Simulation summary

Calculations on ordered Al$_{0.75}$Ga$_{0.25}$Te$_{0.5}$Se$_{0.5}$ [P3m1] with LDA yield a cell volume of 212.2 Å³ and a number of atoms in the cell of 8. Calculations on Ti$_3$BeB$_4$C [P-6m2] with r²SCAN yield a conventional cell volume (Z = 1) of 76.95 Å³. With PET-MAD-S 1.6+D3(BJ) (machine-learned potential), we obtain for zinc-blende cadmium(II) telluride [F-43m] a unit-cell volume (Z = 4) of 276.0 Å³. Calculations on BaCuTaSe$_4$ [P2$_1$/m] with r²SCAN+rVV10 yield a unit-cell volume of 384.4 Å³ and a number of atoms in the cell of 14. With PET-OMAD-S (machine-learned potential), we obtain for CuPt-ordered In2AsSb [R3m] a cell volume (hexagonal axes) of 376.7 Å³ and a number of atoms in the cell of 12. Calculations on HgIn$_4$Sb$_4$S [R3m] with PET-OMat-S (machine-learned potential) yield a cell volume V (hexagonal axes, Z = 3) of 1047 Å³. With r²SCAN+D3(BJ), we obtain for Pd$_3$TeS$_3$Se$_2$ [Cm] a unit cell volume (18 atoms) of 342.6 Å³. With PBEsol, we obtain for MnIr$_2$Ga$_4$ [C2/m] a cell volume V (14 atoms) of 207.9 Å³ and a volume per atom of 14.85 Å³. With PBE, we obtain for rock-salt zirconium(III) nitride a cell volume V of 96.97 Å³ and a number of formula units Z of 4. Calculations on RaInO6I [P312] with PET-MAD-S 1.6 (machine-learned potential) yield a volume of the unit cell of 149.9 Å³, a number of formula units Z of 1 and a volume per atom of 16.65 Å³. With PBEsol, we obtain for La2ScTe [Cmme] a unit cell volume (32 atoms) of 1019 Å³. Calculations on Ga2Al2PSb3 [Fmm2] with revPBE0+SOC yield a volume of the unit cell of 863.6 Å³ and a number of atoms in the cell of 32. Calculations on copper indium ditelluride [I-42d] with LAK yield a unit cell volume of 516.3 Å³, a number of atoms in the cell of 16 and a volume per atom of 32.27 Å³. Calculations on tetragonal YMn4Al8 [I4/mmm, #139] with r²SCAN yield a cell volume V of 402.2 Å³ and a number of atoms in the cell of 26. With PBEsol, we obtain for Zn$_6$SSe$_2$Te$_3$ [P3m1] a cell volume V (12 atoms) of 294.9 Å³. With rSCAN, we obtain for Ga3Al [Pm-3m] a unit cell volume of 68.86 Å³, a number of atoms in the cell of 4 and a volume per atom of 17.21 Å³. With revPBE, we obtain for half-Heusler YNiSb a cell volume V of 262.7 Å³ and a number of atoms in the cell of 12. Calculations on LaPt [Cmcm] with PBE yield a conventional cell volume (Z = 4) of 204.6 Å³. Calculations on KLaHf$_2$S$_6$ [Pmc2$_1$] with r²SCAN+rVV10 yield a cell volume V (Z = 2) of 462.6 Å³. Calculations on La$_3$MnSi$_5$ [P-62m] with r²SCAN yield a unit cell volume of 197.0 Å³ and a number of atoms in the cell of 9. Calculations on cesium sodium scandium chloride double perovskite with MACE-MPA-0 (machine-learned potential) yield a unit cell volume (40 atoms) of 1214 Å³. Calculations on LuHfRu6B [F-43m] with r²SCAN yield a volume of the conventional unit cell (36 atoms) of 521.6 Å³. With PBEsol, we obtain for alpha-cobalt metal [P6$_3$/mmc] a cell volume of 20.74 Å³, a number of atoms in the cell of 2 and a volume per atom of 10.37 Å³. Calculations on triclinic AgCuIn2SeSTe2 [P1] with r²SCAN+D4+SOC yield a volume of the conventional unit cell (8 atoms) of 222.1 Å³. With r²SCAN+rVV10, we obtain for caesium triiodide [Pnma] a unit-cell volume (16 atoms) of 743.0 Å³. Calculations on Mg$_8$Ga$_3$Ge$_2$ [Cmmm] with r²SCAN yield a cell volume (Z = 2) of 543.9 Å³. With revTPSS, we obtain for C54 RuAl$_2$ a cell volume V (Z = 8) of 329.7 Å³. Calculations on ZrNb$_3$C$_4$ [Pm-3m] with optB88-vdW yield a unit cell volume (8 atoms) of 94.72 Å³ and a volume per atom of 11.84 Å³. Calculations on LiMg$_2$Rh [Fm-3m] with r²SCAN yield a unit cell volume of 255.0 Å³ and a number of atoms in the cell of 16. With MACE-MPA-0 (machine-learned potential), we obtain for Sc$_2$CuAl$_3$ [P3m1] a unit cell volume of 106.9 Å³ and a number of formula units Z of 1. With PET-OMat-S (machine-learned potential), we obtain for FeCo2NiB4 [Pm] a unit cell volume of 62.66 Å³ and a number of formula units Z of 1. With r²SCAN, we obtain for 1:2 ordered perovskite barium magnesium niobium oxide a unit cell volume of 205.8 Å³ and a number of atoms in the cell of 15.